Calculated properties

monoclinic RbCr(C₂O₄)₂·2H₂O (space group C2/m) was studied in r²SCAN+U, where its Cv (T = 50 K) equals 68 J/(mol K), its Cv (T = 100 K) equals 128 J/(mol K), its Cv (T = 200 K) equals 210 J/(mol K), its Cv (T = 298 K) equals 270 J/(mol K), its Cv (T = 600 K) equals 372 J/(mol K) and its Cv (T = 1000 K) equals 430 J/(mol K).
Ba2MgC6O6N6 (space group R-3) was studied in r2SCAN, where its Cv (T = 50 K) equals 52 J/(mol K), its Cv (T = 100 K) equals 128 J/(mol K), its Cv (T = 200 K) equals 220 J/(mol K), its Cv (T = 298 K) equals 286 J/(mol K), its Cv (T = 600 K) equals 410 J/(mol K) and its Cv (T = 1000 K) equals 472 J/(mol K).
Within r2SCAN, Na5SnP3 (space group P21/c) is found to have a Cv (T = 50 K) of 64.8 J/(mol K), a Cv (T = 100 K) of 142.2 J/(mol K), a Cv (T = 200 K) of 196.2 J/(mol K), a Cv (T = 298 K) of 210.6 J/(mol K), a Cv (T = 600 K) of 221.4 J/(mol K) and a Cv (T = 1000 K) of 223.2 J/(mol K).
orthorhombic SnS (space group Pnma) was studied in r²SCAN+rVV10, where its Cv (T = 50 K) equals 19.2 J/(mol K), its Cv (T = 100 K) equals 34.0 J/(mol K), its Cv (T = 200 K) equals 44.6 J/(mol K), its Cv (T = 298 K) equals 47.4 J/(mol K), its Cv (T = 600 K) equals 49.2 J/(mol K) and its Cv (T = 1000 K) equals 49.6 J/(mol K). As measured, it has a heat capacity of 49.3 J/(mol K) (B29, 298.15 K).
Within r2SCAN, trigonal Nb₂HfC₃ (space group P3̄m1) is found to have a Cv (T = 50 K) of 15.0 J/(mol K), a Cv (T = 100 K) of 46.2 J/(mol K), a Cv (T = 200 K) of 86.4 J/(mol K), a Cv (T = 298 K) of 111.0 J/(mol K), a Cv (T = 600 K) of 137.4 J/(mol K) and a Cv (T = 1000 K) of 145.2 J/(mol K).
Within r²SCAN+rVV10, Ag2ScAlSe4 (space group Pmn21) is found to have a Cv (T = 50 K) of 81.6 J/(mol K), a Cv (T = 100 K) of 133.6 J/(mol K), a Cv (T = 200 K) of 174.4 J/(mol K), a Cv (T = 298 K) of 187.2 J/(mol K), a Cv (T = 600 K) of 196.0 J/(mol K) and a Cv (T = 1000 K) of 198.4 J/(mol K).
Within r²SCAN+U, tetragonal Fe₂ZnF₆ (space group P4₂/mnm) is found to have a Cv (T = 50 K) of 34.2 J/(mol K), a Cv (T = 100 K) of 96.3 J/(mol K), a Cv (T = 200 K) of 166.5 J/(mol K), a Cv (T = 298 K) of 194.4 J/(mol K), a Cv (T = 600 K) of 216.0 J/(mol K) and a Cv (T = 1000 K) of 221.4 J/(mol K).
Within r²SCAN+rVV10, orthorhombic ZnLa₂S₄ (space group Pnma) is found to have a Cv (T = 50 K) of 51.8 J/(mol K), a Cv (T = 100 K) of 105.7 J/(mol K), a Cv (T = 200 K) of 149.8 J/(mol K), a Cv (T = 298 K) of 162.4 J/(mol K), a Cv (T = 600 K) of 171.5 J/(mol K) and a Cv (T = 1000 K) of 173.6 J/(mol K).
Ti(IO3)4 (space group P-1) was studied in r²SCAN+rVV10, where its Cv (T = 50 K) equals 76 J/(mol K), its Cv (T = 100 K) equals 160 J/(mol K), its Cv (T = 200 K) equals 265 J/(mol K), its Cv (T = 298 K) equals 323 J/(mol K), its Cv (T = 600 K) equals 391 J/(mol K) and its Cv (T = 1000 K) equals 411 J/(mol K).
Na3LiWO5 (space group P-1) was studied in r2SCAN, where its Cv (T = 50 K) equals 24 J/(mol K), its Cv (T = 100 K) equals 78 J/(mol K), its Cv (T = 200 K) equals 157 J/(mol K), its Cv (T = 298 K) equals 195 J/(mol K), its Cv (T = 600 K) equals 233 J/(mol K) and its Cv (T = 1000 K) equals 243 J/(mol K).
Within r²SCAN+rVV10, monoclinic InMnCuSe₃ (space group Cm) is found to have a Cv (T = 50 K) of 57.0 J/(mol K), a Cv (T = 100 K) of 103.8 J/(mol K), a Cv (T = 200 K) of 135.0 J/(mol K), a Cv (T = 298 K) of 142.8 J/(mol K), a Cv (T = 600 K) of 147.6 J/(mol K) and a Cv (T = 1000 K) of 148.8 J/(mol K).
Within r2SCAN, cubic Al₂Ca₃Si₃O₁₂ (space group Ia3̄d) is found to have a Cv (T = 50 K) of 16 J/(mol K), a Cv (T = 100 K) of 86 J/(mol K), a Cv (T = 200 K) of 236 J/(mol K), a Cv (T = 298 K) of 328 J/(mol K), a Cv (T = 600 K) of 440 J/(mol K) and a Cv (T = 1000 K) of 476 J/(mol K). When it is measured, the heat capacity is 79 cal/(mol K) (298 K).